## Cd5S2SeTe2 (I4mm)
PET-MAD-S 1.6 (machine-learned potential) results
remark: without LO-TO splitting
highest phonon wavenumber at q = 0 (without LO–TO splitting): 267 cm-1

## LaCuSb2 (P4/nmm)
r2SCAN+rVV10 results
remark: without LO-TO splitting
highest phonon wavenumber at q = 0 (without LO–TO splitting): 174 cm-1